Formula, Space group, Functional, Result
BaCaLa2Te4, P2/m, r2SCAN+rVV10, E_hull 60 meV per atom; atomisation energy per atom 4.74 eV per atom; N(E_F) 0.51 per eV per atom; bare Sommerfeld coefficient 9.52 mJ/(mol K²); ρ 5.67 g/cc; DFT+SOC formation energy -1.864 eV per atom
La2Rh2Zn, P4/mbm, r²SCAN, E_hull 113 meV per atom; atomisation energy per atom 4.68 eV per atom; N(E_F) 0.63 per eV per atom; bare Sommerfeld coefficient 7.45 mJ/(mol K²); ρ 8.23 g/cc